First-principles data

r²SCAN+rVV10 gives monoclinic MnS6Te2 (C2/m) (at T = 300 K) a lattice thermal conductivity along the a axis within a single 100 nm grain of 0.52 W m-1 K-1, a lattice thermal conductivity along the b axis within a single 100 nm grain of 6.0 W m-1 K-1 and a phonon thermal conductivity in the c direction inside one 100 nm grain of 0.98 W m-1 K-1. r²SCAN gives ScNbSi2O8 (I-4m2) (at 600 K) a lattice thermal conductivity along the a axis within a single 100 nm grain of 5.7 W m-1 K-1, a lattice thermal conductivity along the b axis within a single 100 nm grain of 5.7 W m-1 K-1 and a phonon thermal conductivity in the c direction inside one 100 nm grain of 6.9 W m-1 K-1. r²SCAN predicts that dolomite (C2CaMgO6) (at T = 300 K) has a lattice thermal conductivity along the a axis within a single 100 nm grain of 6.0 W m-1 K-1, a lattice thermal conductivity along the b axis within a single 100 nm grain of 6.0 W m-1 K-1 and a phonon thermal conductivity in the c direction inside one 100 nm grain of 4.7 W m-1 K-1. r²SCAN gives orthorhombic AlBiO3 (Pmc2_1) (at T = 300 K) a lattice thermal conductivity along the a axis within a single 100 nm grain of 4.4 W m-1 K-1, a lattice thermal conductivity along the b axis within a single 100 nm grain of 2.6 W m-1 K-1 and a phonon thermal conductivity in the c direction inside one 100 nm grain of 2.4 W m-1 K-1. r²SCAN predicts that orthorhombic FeLi3N2 (Ibam) (at T = 300 K) has a lattice thermal conductivity along the a axis within a single 100 nm grain of 8.7 W m-1 K-1, a lattice thermal conductivity along the b axis within a single 100 nm grain of 4.8 W m-1 K-1 and a phonon thermal conductivity in the c direction inside one 100 nm grain of 16 W m-1 K-1. r²SCAN+rVV10 predicts that rhombohedral BiKTe2 (R-3m) (at T = 300 K) has a lattice thermal conductivity along the a axis within a single 100 nm grain of 1.6 W m-1 K-1, a lattice thermal conductivity along the b axis within a single 100 nm grain of 1.6 W m-1 K-1 and a phonon thermal conductivity in the c direction inside one 100 nm grain of 1.1 W m-1 K-1. r²SCAN predicts that rhombohedral ordered MgSe0.5S0.5 (R-3m) (at T = 600 K) has a lattice thermal conductivity along the a axis within a single 100 nm grain of 2.3 W m-1 K-1, a lattice thermal conductivity along the b axis within a single 100 nm grain of 2.3 W m-1 K-1 and a phonon thermal conductivity in the c direction inside one 100 nm grain of 2.1 W m-1 K-1. r²SCAN gives MgZnO2 (R-3m) (at 300 K) a lattice thermal conductivity along the a axis within a single 100 nm grain of 9.3 W m-1 K-1, a lattice thermal conductivity along the b axis within a single 100 nm grain of 9.3 W m-1 K-1 and a phonon thermal conductivity in the c direction inside one 100 nm grain of 5.7 W m-1 K-1. r²SCAN predicts that trigonal HfInO6Sb (P-31c) (at T = 300 K) has a lattice thermal conductivity along the a axis within a single 100 nm grain of 5.5 W m-1 K-1, a lattice thermal conductivity along the b axis within a single 100 nm grain of 5.5 W m-1 K-1 and a phonon thermal conductivity in the c direction inside one 100 nm grain of 4.9 W m-1 K-1. r²SCAN+rVV10 predicts that tetragonal ordered Sr0.25Ca0.75Se (P4/mmm) (at T = 600 K) has a lattice thermal conductivity along the a axis within a single 100 nm grain of 3.9 W m-1 K-1, a lattice thermal conductivity along the b axis within a single 100 nm grain of 3.9 W m-1 K-1 and a phonon thermal conductivity in the c direction inside one 100 nm grain of 2.6 W m-1 K-1. r²SCAN+U gives monoclinic Li2MnO4Si (Pc) (at T = 300 K) a lattice thermal conductivity along the a axis within a single 100 nm grain of 5.5 W m-1 K-1, a lattice thermal conductivity along the b axis within a single 100 nm grain of 4.2 W m-1 K-1 and a phonon thermal conductivity in the c direction inside one 100 nm grain of 4.9 W m-1 K-1. r²SCAN gives RbTmO2 (R-3m) (at 300 K) a lattice thermal conductivity along the a axis within a single 100 nm grain of 8.5 W m-1 K-1, a lattice thermal conductivity along the b axis within a single 100 nm grain of 8.5 W m-1 K-1 and a phonon thermal conductivity in the c direction inside one 100 nm grain of 3.6 W m-1 K-1. r²SCAN gives rhombohedral Lu6O12W (R-3) (at T = 300 K) a lattice thermal conductivity along the a axis within a single 100 nm grain of 2.5 W m-1 K-1, a lattice thermal conductivity along the b axis within a single 100 nm grain of 2.5 W m-1 K-1 and a phonon thermal conductivity in the c direction inside one 100 nm grain of 3.3 W m-1 K-1. r²SCAN predicts that grandidierite Al3BMgO9Si (at T = 600 K) has a lattice thermal conductivity along the a axis within a single 100 nm grain of 3.2 W m-1 K-1, a lattice thermal conductivity along the b axis within a single 100 nm grain of 5.8 W m-1 K-1 and a phonon thermal conductivity in the c direction inside one 100 nm grain of 4.6 W m-1 K-1. r²SCAN+U+rVV10 gives hexagonal Cl9Rb3W2 (P6_3/mmc) (at T = 300 K) a lattice thermal conductivity along the a axis within a single 100 nm grain of 0.38 W m-1 K-1, a lattice thermal conductivity along the b axis within a single 100 nm grain of 0.38 W m-1 K-1 and a phonon thermal conductivity in the c direction inside one 100 nm grain of 0.42 W m-1 K-1. r²SCAN gives orthorhombic S5Y2Zr (Pnma) (at T = 300 K) a lattice thermal conductivity along the a axis within a single 100 nm grain of 1.9 W m-1 K-1, a lattice thermal conductivity along the b axis within a single 100 nm grain of 2.5 W m-1 K-1 and a phonon thermal conductivity in the c direction inside one 100 nm grain of 2.5 W m-1 K-1. r²SCAN gives monoclinic B2F3Gd3O6 (C2/c) (at T = 600 K) a lattice thermal conductivity along the a axis within a single 100 nm grain of 1.1 W m-1 K-1, a lattice thermal conductivity along the b axis within a single 100 nm grain of 1.1 W m-1 K-1 and a phonon thermal conductivity in the c direction inside one 100 nm grain of 1.3 W m-1 K-1. r²SCAN gives tetragonal BaMnS5Y2 (I4/mcm) (at T = 300 K) a lattice thermal conductivity along the a axis within a single 100 nm grain of 1.0 W m-1 K-1, a lattice thermal conductivity along the b axis within a single 100 nm grain of 1.0 W m-1 K-1 and a phonon thermal conductivity in the c direction inside one 100 nm grain of 0.96 W m-1 K-1. r²SCAN predicts that trigonal MgO6TeTi (P-31c) (at T = 300 K) has a lattice thermal conductivity along the a axis within a single 100 nm grain of 5.6 W m-1 K-1, a lattice thermal conductivity along the b axis within a single 100 nm grain of 5.6 W m-1 K-1 and a phonon thermal conductivity in the c direction inside one 100 nm grain of 3.5 W m-1 K-1. r²SCAN+U gives monoclinic Mn2O14P4Si (C2/c) (at T = 600 K) a lattice thermal conductivity along the a axis within a single 100 nm grain of 1.5 W m-1 K-1, a lattice thermal conductivity along the b axis within a single 100 nm grain of 1.3 W m-1 K-1 and a phonon thermal conductivity in the c direction inside one 100 nm grain of 1.8 W m-1 K-1. r²SCAN predicts that monoclinic Br2Cu2O6Sr2Te (P2_1/c) (at T = 600 K) has a lattice thermal conductivity along the a axis within a single 100 nm grain of 0.43 W m-1 K-1, a lattice thermal conductivity along the b axis within a single 100 nm grain of 1.2 W m-1 K-1 and a phonon thermal conductivity in the c direction inside one 100 nm grain of 0.78 W m-1 K-1. r²SCAN+rVV10 predicts that monoclinic GeMgO3 (P2_1/m) (at T = 600 K) has a lattice thermal conductivity along the a axis within a single 100 nm grain of 5.7 W m-1 K-1, a lattice thermal conductivity along the b axis within a single 100 nm grain of 14 W m-1 K-1 and a phonon thermal conductivity in the c direction inside one 100 nm grain of 2.4 W m-1 K-1. r²SCAN+rVV10 gives MnPS4 (C2/m) (at 600 K) (remark: metallic, and in good metals electrons carry most of the heat; the lattice part leaves out scattering by electrons, so may be too high) a lattice thermal conductivity along the a axis within a single 100 nm grain of 2.8 W m-1 K-1, a lattice thermal conductivity along the b axis within a single 100 nm grain of 9.1 W m-1 K-1 and a phonon thermal conductivity in the c direction inside one 100 nm grain of 12 W m-1 K-1. r²SCAN+rVV10 gives monoclinic AgGaMgSe3 (Cm) (at T = 300 K) a lattice thermal conductivity along the a axis within a single 100 nm grain of 0.73 W m-1 K-1, a lattice thermal conductivity along the b axis within a single 100 nm grain of 1.7 W m-1 K-1 and a phonon thermal conductivity in the c direction inside one 100 nm grain of 0.76 W m-1 K-1.